DFT results

LDA predicts that Ru (Fm-3m) has a unit cell volume (4 atoms) of 52.84 Å³.
MS-PBEl predicts that In3Al3PSb5 (P3m1, No. 156) has a cell volume of 372.4 Å³ and a number of atoms in the cell of 12.
HSE06 predicts that CuGeO3 (Pmma, No. 51) has a conventional cell volume of 131.8 Å³, a number of atoms in the cell of 10 and a volume per atom of 13.18 Å³.
PBEsol predicts that LiZn2Mn3O8 (R3m, No. 160) has a unit-cell volume (hexagonal axes, 42 atoms) of 415.2 Å³.
r²SCAN+rVV10 predicts that TaReSi (Pnma, No. 62) has a unit cell volume of 180.4 Å³ and a number of atoms in the cell of 12.
r2SCAN predicts that TiMoVCrC2 (P4mm, No. 99) has a cell volume V of 66.81 Å³ and a number of atoms in the cell of 6.
r2SCAN gives CuSn4 (Ccce, No. 68) a conventional cell volume of 479.6 Å³, a number of atoms in the cell of 20 and a volume per atom of 23.98 Å³.
r2SCAN gives Y3C5 (P4/mmm, No. 123) a cell volume V of 119.7 Å³, a number of atoms in the cell of 8 and a volume per atom of 14.96 Å³.
optB88-vdW predicts that titanite-type CaSi2O5 has a unit cell volume (Z = 4) of 326.4 Å³ and a volume per atom of 10.20 Å³.
MACE-MPA-0 (machine-learned potential) predicts that MnIr2Ga (Fm-3m) has a unit cell volume of 225.1 Å³ and a number of atoms in the cell of 16.
HSE12 gives In4Al3Sb6As (R3m, No. 160) a unit cell volume (hexagonal axes) of 1318 Å³ and a number of formula units Z of 3.
HSE06 gives Pb8Se3S3Te2 (F222, No. 22) a unit-cell volume of 1901 Å³ and a number of formula units Z of 4.
r2SCAN gives NbPd4 (I4/m, No. 87) a volume of the conventional unit cell of 152.5 Å³, a number of atoms in the cell of 10 and a volume per atom of 15.25 Å³.
r²SCAN+rVV10 predicts that CsRb2As (Fm-3m, No. 225) has a unit cell volume (Z = 4) of 603.7 Å³.
PET-OMat-S (machine-learned potential) predicts that MgSn2Se3 (Immm, No. 71) has a cell volume of 309.8 Å³, a number of formula units Z of 2 and a volume per atom of 25.81 Å³.
LDA gives TlBi2 (P6/mmm, No. 191) a cell volume (3 atoms) of 88.56 Å³.
AM05 predicts that HfNi3 (Pmmn, No. 59) has a unit cell volume of 99.61 Å³, a number of atoms in the cell of 8 and a volume per atom of 12.45 Å³.
r2SCAN predicts that Sr2Cu2Al (R-3m, No. 166) has a cell volume (hexagonal axes) of 439.0 Å³ and a number of atoms in the cell of 15.
MACE-MPA-0+D3(BJ) (machine-learned potential) predicts that NaCl (P63/mmc) has a unit cell volume of 107.4 Å³ and a number of atoms in the cell of 4.
LDA predicts that BaO (F-43m, No. 216) has a cell volume V (8 atoms) of 198.6 Å³.
r2SCAN predicts that Fe7Co (Cmmm, No. 65) has a cell volume of 185.1 Å³ and a number of formula units Z of 2.
HSE06 predicts that Zn2MoO4(SeO3) (P2_1, No. 4) has a unit-cell volume of 317.2 Å³, a number of formula units Z of 2 and a volume per atom of 14.42 Å³.
PET-MAD-S 1.6+D3(BJ) (machine-learned potential) predicts that MgSc2O4 (Fd-3m) has a volume of the unit cell (Z = 8) of 662.1 Å³ and a volume per atom of 11.82 Å³.
r2SCAN predicts that Mg2GaGe (P2_1/m, No. 11) has a cell volume V (Z = 2) of 157.8 Å³.
r²SCAN+rVV10 gives CsTl2AgBr4 (Cmcm, No. 63) a volume of the unit cell of 1164 Å³ and a number of formula units Z of 4.
LDA predicts that Li2CdSn (Fm-3m, No. 225) has a volume of the unit cell of 274.3 Å³ and a number of formula units Z of 4.
r²SCAN+U predicts that double perovskite Ca2CrSbO6 has a volume of the conventional unit cell (Z = 2) of 229.4 Å³.
PET-OMATPES (a learned potential that was trained on r²SCAN), at its own relaxed structure and not DFT's predicts that B2 ScCu (Pm-3m) has a volume of the unit cell of 34.10 Å³ and a number of atoms in the cell of 2.
PBE gives La2Lu3P4 (R-3m, No. 166) a unit cell volume (hexagonal axes) of 679.9 Å³ and a number of atoms in the cell of 27.
CHGNet 0.3.0 (machine-learned potential) predicts that LiIrSi2O6 (R3) has a unit cell volume (hexagonal axes, 30 atoms) of 262.4 Å³.
r²SCAN+rVV10 gives cubic TiS2 (Fd-3m, No. 227) a unit cell volume (Z = 16) of 926.4 Å³ and a volume per atom of 19.30 Å³.
PET-OMat-S (machine-learned potential) gives ScZr4TaSi4 (P4/m, No. 83) a volume of the conventional unit cell of 182.5 Å³ and a number of formula units Z of 1.